Computed values

Within HSE06, hexagonal WSi₂ (ε_[11̄00] = -1%, uniaxial) is found to have a calculated lowest direct bandgap of 1.143 eV.
Within HSE06, LiNbO2 (space group P63/mmc) (+2% biaxial strain in the (10-10) plane, other dimensions held) is found to have a calculated lowest direct bandgap of 2.262 eV, a strain energy Es of 8.994 meV/atom and a mean in-plane stress (negative in compression) of 7.305 GPa.
Mg₅ZnS₄Te₂ (space group #156) was studied in MS0, where its calculated lowest direct bandgap equals 1.369 eV.
Within HSE06, In₃AsS₃ (space group #8) is found to have a calculated lowest direct bandgap of 1.253 eV.
Within HSE06, RbNaLi₂Se₂ (space group #99) is found to have a calculated lowest direct bandgap of 2.956 eV.
Within HISS+SOC, WMo₂S₅Te (space group #156) (-0.5% (0001) biaxial strain) is found to have a calculated lowest direct bandgap of 0.857 eV.
Within HSE06, Ba₂SrPbS₄ (space group #10) is found to have a calculated lowest direct bandgap of 3.214 eV.
MgSnO3 (space group P21/m) (-1.6% uniaxial strain along [010]) was studied in GLLB-SC, where its calculated lowest direct bandgap equals 5.323 eV.
GaS (space group #58) was studied in HSE06, where its calculated lowest direct bandgap equals 3.207 eV. Experimentally, GaS (P63/mmc) has a smallest direct gap of 2.8 eV (298 K, approximate one-photon absorption edge).
In₄Ga₂Te₃Se₃ (space group #156) (ε_biax = +2.4% in the (0001) plane, all other strains zero) was studied in HSE06+D3, where its calculated lowest direct bandgap equals 0.640 eV, its strain energy Es equals 9.035 meV/atom and its mean in-plane stress (negative in compression) equals 1.878 GPa.
Within HISS, V₂Se₅ (space group #59) is found to have a calculated lowest direct bandgap of 1.538 eV and a mh* (harmonic average over directions) of 0.696 m_0.
YNbN2 (space group P63/mmc) (+3% biaxial strain in the (0001) plane) was studied in HISS, where its calculated lowest direct bandgap equals 1.066 eV, its strain energy Es equals 37.60 meV/atom and its mean in-plane stress (negative in compression) equals 16.14 GPa.